Calculated properties

Ni3CoMgO8 [No. 166]
functional: r2SCAN+rVV10
mean density of states in a window of roughly ±0.4 eV centred on EF: 0.643 states/eV per atom

Tl2Sr4N [No. 141]
functional: r2SCAN meta-GGA
shear modulus: 24 GPa
elastic modulus (E): 59 GPa

ZrZnIn [C2/m]
functional: r2SCAN meta-GGA
volume-normalised absorption cross-section of a small spherical particle in water over 400–700 nm: 15 μm²/μm³
volume-normalised absorption cross-section of a small spherical particle in water over 700–1350 nm: 6.3 μm²/μm³

ordered Cs0.25K0.75Br [No. 65]
functional: r2SCAN+rVV10 shifted to the HSE06 gap
RI (long-wavelength limit): 1.62
high-frequency dielectric constant ε∞: 2.61
index of refraction n for 589 nm light: 1.64
optical anisotropy Δn in the long-wavelength limit: 0.002
birefringence value (Δn) at λ = 589 nm: 0.002
Abbe number: 38